Calculated properties

crystal; symmetry; theory; result
CaMo2O4; Fd-3m; r2SCAN+U; "unit cell volume 764.4 Å³; number of atoms in the cell 56"
CNSiTi; P4/mmm, tetragonal; LDA; volume of the conventional unit cell (4 atoms) 35.93 Å³
NbO₄P; Cmmm, orthorhombic; r²SCAN; "volume of the unit cell 113.8 Å³; number of atoms in the cell 12"
Cl₄Cs₂O₂Ru; I4/mmm, tetragonal; PBEsol; "conventional cell volume 510.1 Å³; number of formula units Z 2"
CaO₃Zn₂; Immm, orthorhombic; HSE06; unit-cell volume (12 atoms) 138.9 Å³
Ca₅In₄Mg₄; I4/m, tetragonal; r²SCAN; "volume of the conventional unit cell 746.5 Å³; number of formula units Z 2"
NbS₃SeW; P3m1, trigonal; GFN1-xTB (tight binding); "unit cell volume 102.7 Å³; number of formula units Z 1"
O₂ScY; R-3m, rhombohedral; PBEsol; "unit-cell volume (hexagonal axes) 196.2 Å³; number of formula units Z 3"
GaH₆Na₃; Fm-3m, cubic; SG4; "cell volume V 464.4 Å³; number of formula units Z 4; volume per atom 11.61 Å³"
MnRuTaTi; F-43m, cubic; r²SCAN; "cell volume V (16 atoms) 229.9 Å³; volume per atom 14.37 Å³"
As₂Bi₆In₃Sb; C2/m, monoclinic; PBEsol; cell volume V (Z = 2) 690.6 Å³
Na₃P₇; R3c, rhombohedral; r2SCAN+rVV10; "volume of the conventional unit cell (hexagonal axes, Z = 6) 1388 Å³; volume per atom 23.13 Å³"
BaO₄PtTl₂; I-4m2, tetragonal; OFR2; "unit cell volume 275.5 Å³; number of formula units Z 2; volume per atom 17.22 Å³"
GeMgO₆Y₂; R-3, rhombohedral; PET-OMat-S (machine-learned potential); "volume of the unit cell (hexagonal axes, Z = 3) 341.5 Å³; volume per atom 11.38 Å³"
InLaRh₂Sn; I4mm, tetragonal; PBE; "volume of the conventional unit cell 230.0 Å³; number of atoms in the cell 10"
ZrAlNi6; P4/mmm; PBEsol; "conventional cell volume (Z = 1) 94.11 Å³; volume per atom 11.76 Å³"